DFT results

With G0W0@r2SCAN, we obtain for SnF3 (R-3c) a narrowing of the bands at the Fermi level by G0W0 from r2SCAN of 2 %, an occupied bandwidth by G0W0 from r2SCAN of 3.29 eV and a quasiparticle weight Z at the Fermi level by G0W0 from r2SCAN of 0.59.